Lu17Al6MoO36 (space group P1) by DFT-r2SCAN -> bulk elastic modulus 178 GPa